DFT results

formula & symmetry & functional & result \\
\hline
VTi2Li2N5 & Cm & r2SCAN meta-GGA & volume of the unit cell (Z = 2) 185.0 Å³; volume per atom 9.250 Å³ \\
Mo2La2O7 & Pnnm & r2SCAN+U & volume of the unit cell (Z = 2) 294.6 Å³ \\